DFT results

DFT (PBE) gives In₃GaPSb₃ in #25 a unit cell volume of 257.7 Å³, a number of formula units Z of 1 and a volume per atom of 32.21 Å³.
PET-MAD-S 1.6+D3(BJ) (machine-learned potential) gives LaClBrI in #160 a unit cell volume (hexagonal axes, Z = 3) of 399.7 Å³.
r2SCAN+SOC gives Ba₂CuZn in #160 a unit cell volume (hexagonal axes) of 455.7 Å³ and a number of atoms in the cell of 12.
DFT (PBE) gives ordered In₀.₅GaAl₀.₅S₃ in #146 a unit cell volume (hexagonal axes, 30 atoms) of 581.8 Å³.